Simulation summary

crystal & symmetry & functional & remark & result \\
\hline
triclinic ZnCdSn$_2$As$_3$Sb & P1 & PET-MAD-S 1.6+D3(BJ) (machine-learned potential) & - & unit cell volume 222.3 Å³; number of formula units Z 1 \\
tetragonal SrNbNO$_2$ & P4/mmm & MS2 & - & unit cell volume 67.63 Å³; number of atoms in the cell 5; volume per atom 13.53 Å³ \\
tetragonal Be$_{12}$Co & I4/mmm & PET-OMat-S (machine-learned potential) & - & unit cell volume 209.3 Å³; number of formula units Z 2 \\
tetragonal Cr$_3$Co$_4$Si & I4/mmm & PET-OMat-S (machine-learned potential) & - & unit cell volume 182.0 Å³; number of formula units Z 2 \\
t-hafnia & - & PET-OMat-S+D3(BJ) (machine-learned potential) & - & unit cell volume (6 atoms) 66.16 Å³; volume per atom 11.03 Å³ \\
rhombohedral germanium telluride & - & PET-MAD-S 1.6 (machine-learned potential) & - & unit cell volume (hexagonal axes, 6 atoms) 167.0 Å³ \\
orthorhombic ordered In$_{0.5}$Al$_{0.5}$P & Pmc2$_1$ & r2SCANh & - & unit cell volume (8 atoms) 182.7 Å³; volume per atom 22.84 Å³ \\
sodium chloride (NaCl) & - & optB88-vdW & - & unit cell volume (8 atoms) 177.9 Å³ \\
HfAu3 & Pmmn & OFR2 & - & unit cell volume (Z = 2) 141.0 Å³ \\
cubic chromium ditelluride (CrTe$_2$) & Pa$\bar{3}$ & HISS & doubtful & unit cell volume (12 atoms) 325.3 Å³ \\
tetragonal Ag$_5$Cu$_3$ & P4/mmm & EAM (force field) & - & unit cell volume (8 atoms) 123.3 Å³ \\
monoclinic W$_2$S$_3$Se & Pm & PET-OMat-S+D3(BJ) (machine-learned potential) & - & unit cell volume 219.6 Å³; number of formula units Z 2; volume per atom 18.30 Å³ \\
rock-salt ytterbium monoselenide & - & optB86b-vdW & - & unit cell volume (8 atoms) 194.0 Å³ \\
triclinic Zr$_6$Pd$_5$Cu & P$\bar{1}$ & r²SCAN & - & unit cell volume 221.8 Å³; number of formula units Z 1; volume per atom 18.48 Å³ \\
orthorhombic HfZrTi$_2$As$_2$ & Cmmm & r²SCAN & - & unit cell volume 419.2 Å³; number of formula units Z 4 \\
tetragonal La$_2$Ag$_4$LiMg & P4/mmm & PET-MAD-S 1.6 (machine-learned potential) & - & unit cell volume 187.9 Å³; number of atoms in the cell 8 \\
Heusler Ni$_2$ZrGa & - & r²SCAN & - & unit cell volume 222.9 Å³; number of atoms in the cell 16; volume per atom 13.93 Å³ \\
tetragonal La$_2$MgSn$_2$ & P4/mbm & r²SCAN & - & unit cell volume (10 atoms) 303.6 Å³ \\
trigonal BeCdSeTe & P3m1 & PBEsol & - & unit cell volume (Z = 1) 99.90 Å³ \\
hexagonal ferric chloride (FeCl$_3$) & P$\bar{6}$2c & r2SCAN+rVV10 & - & unit cell volume (16 atoms) 349.8 Å³ \\
trigonal Fe$_2$AlSn & P$\bar{3}$m1 & r²SCAN & - & unit cell volume 1296 Å³; number of formula units Z 20 \\
orthorhombic HfTaN$_3$ & Pnma & r²SCAN & - & unit cell volume 209.4 Å³; number of atoms in the cell 20; volume per atom 10.47 Å³ \\
monoclinic Sb$_2$Se$_2$S & Cm & rev-vdW-DF2 & - & unit cell volume 261.6 Å³; number of atoms in the cell 10; volume per atom 26.16 Å³ \\
orthorhombic TaCoSi & Pnma & r²SCAN & - & unit cell volume (Z = 4) 156.1 Å³ \\